DFT-r2SCAN predicts that La5ScP6 [C2/m, #12] has a mean distance from the P site to its 6 nearest neighbours of 2.979 Å.